triclinic AgCl8H2Np (space group P-1) by r2SCAN+rVV10 => unit cell volume (12 atoms) 289.3 Å³
rhombohedral O8P2Yb3 (space group R-3m) by r2SCANh => conventional cell volume (hexagonal axes, 39 atoms) 454.0 Å³
La3Ga6SiGe5 (space group R3) by DFT-r2SCAN => cell volume V (hexagonal axes, 45 atoms) 1019 Å³, volume per atom 22.64 Å³
Bi6IO12 (space group R-3) by DFT-r2SCAN => cell volume V (hexagonal axes, 57 atoms) 906.3 Å³